Simulation summary

At the r2SCAN shifted to the HSE06 gap+SOC level, BaLaBi2Se6 (P21/c) shows a n at 589 nm along the indicatrix axis 22° from the crystallographic c axis of 4.10, a refractive index n along [010] at λ = 589 nm of 3.84 and a real part of the refractive index at 589 nm with the electric field 24° off the a axis of 5.20.
At the r2SCAN+rVV10 shifted to the HSE06 gap level, Na3Nd2HoSe6 (C2/m) shows a refractive index at 589 nm normal to the ab plane of 2.43, a refractive index n along [010] at λ = 589 nm of 2.62 and a refractive index na at 589 nm of 2.62.